compound  symmetry  system  functional  remark  result
As1 Ca1 Cu1  P6₃/mmc  -  r²SCAN shifted to the HSE06 gap  -  refractive index perpendicular to the c axis at 589 nm 4.70; refractive index along the c axis at 589 nm 4.59
Cd1 Na1 S2 Tl1  C2/m  -  DFT-PBEsol  -  calculated energy gap 1.08 eV
Ga1 Sb3 Sc5  Pnma  -  DFT (r2SCAN)  -  magnetization 0.047 T; Fermi-level spin polarization 45 %
In1 O3 Tb1  P6₃cm  -  HSEsol  -  E_form -2.75 eV/atom
film of Cd (0001) [P6₃/mmc] on PrOI (001) [P4/nmm]  -  -  r²SCAN+rVV10 with HSE06 band edges  this method failed a lab check: a barrier's change between two metals on one substrate; 4f levels left out  n-type Schottky barrier height 1.31 eV; p-type Schottky barrier height 3.01 eV
Ir6 Mn1 Ti5  P2/m  -  DFT (r2SCAN)  -  D(EF) with spin-orbit interaction 0.65 per eV per atom; cohesive energy including spin-orbit coupling 6.28 eV/atom
Au2 Ge1 Mg4  R3̄m  -  DFT (r2SCAN)  -  bare plasma frequency ωpl 5.53 eV; root mean square (RMS) electron velocity on the Fermi surface 9.20 ×10⁵ m/s; product of resistivity and mean free path 15.2 ×10⁻¹⁶ Ω m²; ωp,min 5.24 eV; ħω_p (max) 5.67 eV; resistivity scaling figure of merit ρλ for the best axis 14.6 ×10⁻¹⁶ Ω m²
C3 Pb1 Si3 Sn1  Pm  under biaxial strain of -2% in the (001) plane  DFT (r2SCAN)  -  largest Sn–ligand distance in the first coordination shell 2.391 Å; (001) out-of-plane strain 1.292 %
Sc6 Y1 Zr1  P6̄m2  -  DFT (r2SCAN)  -  E_form 0.04 eV/atom
Ga2 Ni1 Sm1  Cmmm  -  DFT (r2SCAN)  -  closest Ni–Ga contact distance 2.36 Å; closest Sm–Ga contact distance 3.14 Å
CrSn(BO3)2  P-1  -  r²SCAN+U  -  energy above the convex hull 82 meV/atom; crystal density 4.74 g/cm^3; SOC-corrected formation energy -2.298 eV/atom
Ba2MgIr2Ga  Ibam  -  DFT (r2SCAN)  -  resistivity × MFP, worst axis 85.6 ×10⁻¹⁶ Ω m²
H4 O4 P2 Zn1  Pmma  -  hybrid DFT (HSE06)  -  calculated single-layer band gap 6.28 eV
cubic perovskite BaMoO₃  -  Ca substitutional on Mo (Ca_Mo), 1 out of 8  rev-vdW-DF2  -  N(E) within ~0.4 eV of EF 0.364 states/eV per atom
Mg1 Mn1 O6 Pt1  P3̄1c  -  DFT (r2SCAN)  -  absolute local spin moment on Mn including SOC 2.38 μ_B; absolute local spin moment on Pt including SOC 0.25 μ_B; absolute local spin moment on O including SOC 0.20 μ_B; spin contribution to the total magnetic moment with SOC 1.10 μB per formula unit
SrSe3  Pc  -  DFT (r2SCAN)  -  bulk modulus B 31 GPa